Simulation summary

When Pt5In intermetallic (P-62m, No. 189) (-0.8% (0001) biaxial strain) is calculated with DFT-HSE06, the minimum optical phonon frequency ω_min at the Γ point (imaginary modes negative) is 43.91 cm-1.
When ordered Sn0.1Ge0.3Si0.6 (Imm2, No. 44) (biaxially strained by +3% in the (100) plane, cell otherwise fixed) is calculated with PET-MAD-S 1.6 (machine-learned potential), the minimum optical phonon frequency ω_min at the Γ point (imaginary modes negative) is 62.85 cm-1.
When SrAl4O7 (strontium aluminum oxide) (C2/c, No. 15) (biaxially strained by +2% in the (001) plane, cell otherwise fixed) is calculated with DFT-r2SCAN, the minimum optical phonon frequency ω_min at the Γ point (imaginary modes negative) is 97.29 cm-1, the average electronic part of the relative permittivity is 2.642 and the n∞ (orientational average) is 1.625. Measurements on unstrained SrAl4O7 (C2/c) find a refractive index of 1.64 (at 589 nm, greatest principal value).
When Heusler ScCu2In (Fm-3m) is calculated with DFT-PBEsol, the minimum optical phonon frequency ω_min at the Γ point (imaginary modes negative) is 119.4 cm-1.
When Ge3SeS5 (R3, No. 146) is calculated with HSE06+D3(BJ), the minimum optical phonon frequency ω_min at the Γ point (imaginary modes negative) is 103.7 cm-1.
We ran PET-OMAD-S+D3(BJ) (machine-learned potential) on ScPSe3 (P2_1/m, No. 11) and found that its minimum optical phonon frequency ω_min at the Γ point (imaginary modes negative) is 51.36 cm-1.
We ran PET-OMat-S (machine-learned potential) on V2Sn intermetallic (I4/mmm, No. 139) (+1% (100) biaxial strain) and found that its minimum optical phonon frequency ω_min at the Γ point (imaginary modes negative) is 167.8 cm-1.
We ran DFT-r2SCAN on BeZn4S5 (beryllium zinc sulfide) (R3m, No. 160) and found that its minimum optical phonon frequency ω_min at the Γ point (imaginary modes negative) is 52.71 cm-1, its Tr(κL)/3 at 300 K is 17.84 W/(m K), its lattice thermal conductivity perpendicular to the c axis at 300 K is 19.27 W/(m K) and its κl,avg (300 K, no isotope scattering) is 19.16 W/(m K).
When Ba2N2Te (C2/m, No. 12) is calculated with DFT-HSE06, the minimum optical phonon frequency ω_min at the Γ point (imaginary modes negative) is 64.58 cm-1.
When LaYV2O8 (lanthanum yttrium vanadium oxide) (I-4, No. 82) is calculated with DFT-PBEsol, the minimum optical phonon frequency ω_min at the Γ point (imaginary modes negative) is 114.8 cm-1, the average electronic part of the relative permittivity is 5.030, the n∞ (orientational average) is 2.243 and the optical birefringence (extraordinary minus ordinary) is -0.085.
We ran DFT-r2SCAN on Al5As4Sb (I-4) (-0.8% uniaxial strain along [001]) and found that its minimum optical phonon frequency ω_min at the Γ point (imaginary modes negative) is 105.5 cm-1, its Tr(κL)/3 at 300 K is 50.13 W/(m K), its lattice thermal conductivity perpendicular to the c axis at 300 K is 50.64 W/(m K), its lattice thermal conductivity in the c direction at 300 K is 49.10 W/(m K) and its κl,avg (300 K, no isotope scattering) is 50.81 W/(m K).
When ScBiS2 (scandium bismuth sulfide) (C2/c, No. 15) (-0.8% [010] uniaxial strain) is calculated with MACE-MPA-0 (machine-learned potential), the minimum optical phonon frequency ω_min at the Γ point (imaginary modes negative) is 34.46 cm-1.
When Ga2Te5 (gallium telluride) (I4/m, No. 87) (+2.4% (001) biaxial strain) is calculated with DFT-PBEsol, the minimum optical phonon frequency ω_min at the Γ point (imaginary modes negative) is 60.12 cm-1, the Tr(κL)/3 at 300 K is 2.232 W/(m K), the lattice thermal conductivity perpendicular to the c axis at 300 K is 1.878 W/(m K), the lattice thermal conductivity in the c direction at 300 K is 2.942 W/(m K) and the κl,avg (300 K, no isotope scattering) is 2.271 W/(m K).
We ran DFT-HSE06 on Cd2Be3S3Se2 (R3m, No. 160) and found that its minimum optical phonon frequency ω_min at the Γ point (imaginary modes negative) is 33.52 cm-1.
We ran DFT-HSE06 on Gd2B (R-3m) and found that its minimum optical phonon frequency ω_min at the Γ point (imaginary modes negative) is 95.17 cm-1.
We ran DFT-PBEsol on CuAu-type CuGaS2 and found that its minimum optical phonon frequency ω_min at the Γ point (imaginary modes negative) is 84.27 cm-1.
We ran PET-MAD-S 1.6 (machine-learned potential) on high-pressure clinoenstatite (MgSiO3) (C2/c, No. 15) and found that its minimum optical phonon frequency ω_min at the Γ point (imaginary modes negative) is 169.1 cm-1.
We ran DFT-r2SCAN on wolframite NiWO4 (remark: not the ground state) and found that its minimum optical phonon frequency ω_min at the Γ point (imaginary modes negative) is 96.31 cm-1.
We ran PET-MAD-S 1.6 (machine-learned potential) on Ga7P2Bi3Sb2 (R3m, No. 160) and found that its minimum optical phonon frequency ω_min at the Γ point (imaginary modes negative) is 24.83 cm-1.
We ran HSEsol+SOC on BaLa2SnO6 (barium lanthanum tin oxide) (R3, No. 146) and found that its minimum optical phonon frequency ω_min at the Γ point (imaginary modes negative) is 86.59 cm-1.
We ran r2SCAN+D3(BJ) on P3Cl (Cmc21) and found that its minimum optical phonon frequency ω_min at the Γ point (imaginary modes negative) is -152.3 cm-1.
When ScSbSe (I4/mmm, No. 139) is calculated with HISS, the minimum optical phonon frequency ω_min at the Γ point (imaginary modes negative) is -166.0 cm-1.
We ran MACE-MPA-0 (machine-learned potential) on Heusler MnCo2Si (+3% (110) biaxial strain) and found that its minimum optical phonon frequency ω_min at the Γ point (imaginary modes negative) is 187.7 cm-1.
When Ti2Ge5C7 (R3m, No. 160) (-2.4% (0001) biaxial strain) is calculated with DFT-PBEsol, the minimum optical phonon frequency ω_min at the Γ point (imaginary modes negative) is 42.23 cm-1.